Si2O3I2 [P321] was studied in PBE, where its unit-cell volume (Z = 1) equals 213.8 Å³. BaGa3Al [I4mm] was studied in r2SCAN, where its cell volume V (Z = 2) equals 226.8 Å³. Within r2SCAN, AgZnN [P63/mmc] is found to have a conventional cell volume of 81.06 Å³ and a number of formula units Z of 2. CuInZrSe3 [P21/m] was studied in r2SCAN+rVV10, where its cell volume equals 286.1 Å³ and its number of formula units Z equals 2. Ge2BiIn3Te8 [Pm] was studied in PET-OMAD-S (machine-learned potential) (remark: doubtful: it relaxed to a cell whose proportions differ from the given one's by over 8%), where its volume of the conventional unit cell (Z = 1) equals 406.1 Å³. 9R-barium metagermanate was studied in rigid-ion Morse (force field), where its conventional cell volume (hexagonal axes) equals 592.6 Å³, its number of formula units Z equals 9 and its volume per atom equals 13.17 Å³. Rb4TeSSe4 [Cm] was studied in PBEsol, where its conventional cell volume equals 660.9 Å³, its number of formula units Z equals 2 and its volume per atom equals 33.04 Å³. Within r2SCAN, Tm4Si2O7S3 [I41/amd] is found to have a unit cell volume of 1780 Å³, a number of formula units Z of 8 and a volume per atom of 13.91 Å³.